First-principles data

Calculations on Ba3V2O7 (I4/mmm) (no spin) with DFT (LDA) (remark: doubtful: it includes the strain energy of another functional's geometry) yield a relative energy vs. FM start of -37.25 meV per V atom.